{"compound": "BaPt2Ni", "space_group": "R-3m", "method": "MACE-MPA-0 (machine-learned potential)", "conventional cell volume (hexagonal axes) [Å³]": 282.1, "number of atoms in the cell": 12}
{"compound": "Na2InCl3", "space_group": "P-3m1", "method": "WC", "cell volume (Z = 1) [Å³]": 150.1, "volume per atom [Å³]": 25.01}
{"compound": "Zr6SnSi", "space_group": "Pm-3", "method": "DFT (r2SCAN)", "volume of the unit cell [Å³]": 169.9, "number of formula units Z": 1}
{"compound": "Rb2TcOBr4", "space_group": "P4/mmm", "method": "r2SCAN+rVV10", "unit-cell volume (Z = 1) [Å³]": 239.0}
{"compound": "Co6CrO8", "space_group": "P-1", "method": "PBE+U", "unit cell volume (15 atoms) [Å³]": 153.6, "volume per atom [Å³]": 10.24}
{"compound": "W9C4", "space_group": "R32", "method": "DFT (r2SCAN)", "unit cell volume (hexagonal axes) [Å³]": 994.5, "number of atoms in the cell": 78}
{"compound": "Rb2Mg2BiAs", "space_group": "P4mm", "method": "r2SCAN+rVV10", "unit cell volume (Z = 1) [Å³]": 189.4}
{"compound": "antiperovskite Ti3InC", "space_group": "Pm-3m", "method": "PET-MAD-S 1.6 (machine-learned potential)", "unit-cell volume (Z = 1) [Å³]": 75.56, "volume per atom [Å³]": 15.11}
{"compound": "ordered Sc0.5Al0.5N", "space_group": "P3m1", "method": "DFT (PBEsol)", "volume of the conventional unit cell (4 atoms) [Å³]": 49.06}
{"compound": "RuAs", "space_group": "Pnma", "method": "DFT (r2SCAN)", "unit cell volume (8 atoms) [Å³]": 121.8, "volume per atom [Å³]": 15.22}
{"compound": "ZnIn2SnO6", "space_group": "R3", "method": "DFT (r2SCAN)", "volume of the unit cell (hexagonal axes, 30 atoms) [Å³]": 360.6, "volume per atom [Å³]": 12.02}
{"compound": "In2Ga2SnO8", "space_group": "C2/m", "method": "MACE-MPA-0 (machine-learned potential)", "remark": "doubtful: it relaxed to a cell whose proportions differ from the given one's by over 8%", "unit cell volume (26 atoms) [Å³]": 342.3, "volume per atom [Å³]": 13.16}
{"compound": "Cr2MoFe6Si3", "space_group": "Immm", "method": "DFT (PBEsol)", "unit-cell volume [Å³]": 262.4, "number of atoms in the cell": 24}
{"compound": "Sr10As2Se7", "space_group": "C2/m", "method": "DFT (r2SCAN)", "unit-cell volume [Å³]": 2426, "number of atoms in the cell": 76, "volume per atom [Å³]": 31.92}
{"compound": "Ti2ReSi", "space_group": "Ama2", "method": "DFT (PBEsol)", "volume of the unit cell [Å³]": 227.7, "number of formula units Z": 4}
{"compound": "EuGe2-type BaSi2", "method": "MACE-MPA-0 (machine-learned potential)", "unit cell volume [Å³]": 77.05, "number of formula units Z": 1}
{"compound": "BaSrYFeO6", "space_group": "F-43m", "method": "DFT (PBEsol)", "unit-cell volume (40 atoms) [Å³]": 525.2}
{"compound": "MoF6", "space_group": "P-31m", "method": "rev-vdW-DF2", "remark": "doubtful: two programs disagree under rev-vdW-DF2", "unit cell volume [Å³]": 104.2, "number of formula units Z": 1}
{"compound": "skutterudite-type NiP3", "method": "revPBE", "unit-cell volume [Å³]": 487.8, "number of atoms in the cell": 32}
{"compound": "BaTiSe3", "space_group": "Cmc21", "method": "DFT (r2SCAN)", "unit cell volume [Å³]": 528.0, "number of atoms in the cell": 20, "volume per atom [Å³]": 26.40}
{"compound": "HfV2H4", "space_group": "I41/a", "method": "DFT (r2SCAN)", "unit-cell volume [Å³]": 226.8, "number of atoms in the cell": 28}
{"compound": "Al3SbAs2", "space_group": "Cm", "method": "PET-MAD-S 1.6 (machine-learned potential)", "cell volume V (Z = 2) [Å³]": 299.8}
{"compound": "CsCdCl2Br", "space_group": "P4/mmm", "method": "hybrid DFT (HSE06)", "volume of the unit cell (5 atoms) [Å³]": 156.1, "volume per atom [Å³]": 31.22}
{"compound": "GeSi2P4", "space_group": "C2/m", "method": "r2SCAN+rVV10", "unit cell volume [Å³]": 613.2, "number of formula units Z": 4}
{"compound": "TaV5", "space_group": "P-3m1", "method": "BEEF-vdW", "conventional cell volume [Å³]": 86.08, "number of formula units Z": 1}
{"compound": "PbCdSn2Se4", "space_group": "C2/m", "method": "DFT (LDA)", "unit-cell volume (16 atoms) [Å³]": 402.7, "volume per atom [Å³]": 25.17}
{"compound": "FeCo2Ga", "space_group": "P4/mmm", "method": "DFT (LDA)", "volume of the conventional unit cell (Z = 1) [Å³]": 43.31}
{"compound": "SiSn", "space_group": "P63mc", "method": "rev-vdW-DF2", "volume of the conventional unit cell [Å³]": 112.7, "number of formula units Z": 2}
{"compound": "BaCa2Br6", "space_group": "P-31m", "method": "DFT (r2SCAN)", "unit-cell volume [Å³]": 332.7, "number of formula units Z": 1}
{"compound": "ScZr3N5", "space_group": "Cm", "method": "DFT (r2SCAN)", "cell volume (Z = 2) [Å³]": 236.5, "volume per atom [Å³]": 13.14}
{"compound": "Au", "space_group": "Im-3m", "method": "DFT (r2SCAN)", "unit cell volume [Å³]": 35.24, "number of atoms in the cell": 2}
{"compound": "Cs2Pt3Se4", "space_group": "Fmmm", "method": "DFT (LDA)", "unit cell volume [Å³]": 979.9, "number of atoms in the cell": 36}